DFT results

formula, space group, functional, "phonon-limited resistivity along the most conductive direction at 300 K, including spin-orbit coupling [μΩ·cm]", ratio of the largest to the smallest principal resistivity with spin-orbit coupling (SOC), Ziman electron-phonon resistivity at 77 K with SOC [μΩ·cm], temperature coefficient of the phonon-limited resistivity at 300 K with spin-orbit coupling [% per K], Drude momentum relaxation time at T = 300 K including spin–orbit interaction [fs], ħω_p (PBEsol+SOC) [eV]
BiSc2O2, I4/mmm, DFT (PBEsol), 22.48, 104.16, 7.96, 0.340, 7.4, 4.45